Within DFT (PBEsol), CdSiF₆ [R3̄] is found to have a volume of the conventional unit cell (hexagonal axes) of 304.7 Å³ and a number of atoms in the cell of 24.
BaAg₂GeS₄ [I222] was studied in DFT-LDA, where its cell volume V equals 354.5 Å³ and its number of formula units Z equals 2.
CoNiSi4 [P4/mmm] was studied in PET-MAD-S 1.6 (machine-learned potential), where its volume of the unit cell (6 atoms) equals 75.88 Å³ and its volume per atom equals 12.65 Å³.
Al2BN2As [P3m1] was studied in r2SCAN meta-GGA, where its conventional cell volume equals 148.2 Å³, its number of atoms in the cell equals 12 and its volume per atom equals 12.35 Å³.
scandium monotelluride [P6₃/mmc] was studied in HISS, where its cell volume V equals 199.6 Å³ and its number of formula units Z equals 4.
CdIn4P4Se [R3m] was studied in r2SCAN meta-GGA, where its unit cell volume (hexagonal axes) equals 789.6 Å³ and its number of formula units Z equals 3.
NiCu₂Al₄ [Cmmm] was studied in r2SCAN meta-GGA, where its conventional cell volume equals 191.2 Å³ and its number of formula units Z equals 2.
Within r2SCAN meta-GGA, Ca₂AuZn₂ [Immm] is found to have a volume of the unit cell (10 atoms) of 223.7 Å³ and a volume per atom of 22.37 Å³.
Within r2SCAN meta-GGA, hafnium tin carbide MAX phase [P6₃/mmc] is found to have a unit cell volume (Z = 2) of 138.5 Å³.
HfTaN [P3̄m1] was studied in r2SCAN meta-GGA, where its conventional cell volume (Z = 2) equals 85.80 Å³.
W₂Pt₅Cu₂ [I4/mmm] was studied in r2SCAN meta-GGA, where its volume of the unit cell (Z = 2) equals 260.6 Å³.
Within r2SCAN meta-GGA, Mg₅Rh₃ [Cmmm] is found to have a unit-cell volume (16 atoms) of 252.5 Å³.
Within r2SCAN+rVV10, CsBa2Br4Cl [I4/mcm] is found to have a cell volume V (32 atoms) of 1132 Å³.
Within r2SCAN meta-GGA, Sc₄Co₃Rh [Pmmm] is found to have a unit-cell volume (Z = 1) of 126.3 Å³.
BiAlO₃ [P2₁2₁2₁] was studied in r2SCAN meta-GGA, where its unit cell volume equals 300.4 Å³, its number of formula units Z equals 4 and its volume per atom equals 15.02 Å³.
Pd₂Cu₂InSn [I4mm] was studied in r2SCAN+rVV10, where its cell volume V equals 196.4 Å³, its number of formula units Z equals 2 and its volume per atom equals 16.37 Å³.
CoTiW₂S₆ [Cmcm] was studied in r2SCAN+rVV10, where its unit-cell volume (40 atoms) equals 651.6 Å³ and its volume per atom equals 16.29 Å³.
RbF₂ [I4/mmm] was studied in r2SCAN meta-GGA, where its cell volume V (6 atoms) equals 112.2 Å³.
Within r2SCAN meta-GGA, LaRuGe [P4/nmm] is found to have a cell volume of 133.2 Å³, a number of atoms in the cell of 6 and a volume per atom of 22.20 Å³.
RbKNaSb [F4̄3m] was studied in DFT (PBEsol), where its cell volume V (16 atoms) equals 538.2 Å³.
HfZrFeNi [F4̄3m] was studied in r2SCAN meta-GGA, where its unit cell volume equals 258.4 Å³ and its number of formula units Z equals 4.
Within DFT (PBEsol), Hg₆SSe₂Te₃ [P3m1] (remark: doubtful) is found to have a volume of the conventional unit cell of 374.0 Å³, a number of formula units Z of 1 and a volume per atom of 31.17 Å³.
Within DFT-LDA, HfSnS₄ [I4̄] (remark: doubtful: it relaxed to a cell whose proportions differ from the given one's by over 8%) is found to have a unit cell volume of 304.7 Å³ and a number of atoms in the cell of 12.
Nd2CoO4 [I4/mmm] was studied in MACE-MPA-0 (machine-learned potential), where its unit cell volume (Z = 2) equals 184.8 Å³.
BaCdSe₂O₆ [R3̄] was studied in HSE06 hybrid DFT, where its unit cell volume (hexagonal axes, Z = 3) equals 496.6 Å³ and its volume per atom equals 16.55 Å³.
Cs2MgHgF6 [Fm-3m] was studied in HSE06 hybrid DFT, where its volume of the conventional unit cell (40 atoms) equals 675.2 Å³.
KNa₂VO₄ [I4̄2m] was studied in DFT (PBEsol), where its unit cell volume equals 239.2 Å³ and its number of formula units Z equals 2.
Within DFT (PBEsol), Sn₅Si₃ [R3m] is found to have a volume of the conventional unit cell (hexagonal axes) of 691.9 Å³ and a number of formula units Z of 3.
ordered Sc₀.₅In₀.₅N [P3̄m1] was studied in r2SCAN+rVV10, where its unit-cell volume (24 atoms) equals 285.6 Å³.
Within PBE+D3, green phase Y211 is found to have a cell volume (Z = 4) of 491.4 Å³.
Within r2SCAN meta-GGA, LaAlGeN2O2 [P3m1] is found to have a unit cell volume (7 atoms) of 102.5 Å³.
ordered MoSe₁.₅Te₀.₅ [Imm2] was studied in MACE-MPA-0+D3(BJ) (machine-learned potential), where its conventional cell volume (24 atoms) equals 514.7 Å³.